Computed values

crystal; symmetry; case; theory; volume [Å³ per atom]
Be₂AgGaSe₄; I-42m; -; DFT (PBEsol); 20.3
Ca₃Fe₄Cu₂As₆; C2/m; -; DFT (r2SCAN); 19.2
CaSr3S4; P4/mmm; -1.5% biaxial strain in the (100) plane; CHGNet 0.3.0 (machine-learned potential); 26.5
Pd₂PtAl₆; P-3m1; -; DFT (r2SCAN); 17.1
maricite-type AgMnVO₄; -; -; r²SCAN+U; 12.5
YPSe₄; P-1; -; vdW-DF-cx; 26.1
Ba₂VSeS₃; P2₁; -; PET-OMat-S (machine-learned potential); 29.3
Ni₈SiAs₂; C2/m; -; DFT (r2SCAN); 11.4
SrSnSeS; Pmm2; -; r²SCAN+rVV10; 28.0
ordered Mg₀.₅Hg₀.₅Se; P2₁/m; -; r²SCAN+rVV10; 24.2
CuCdAlS₃; Cm; under biaxial strain of -2% in the (001) plane; hybrid DFT (HSE06); 20.4
In₃B₅N₅P₃; P3m1; -; r²SCAN+D3(BJ); 12.1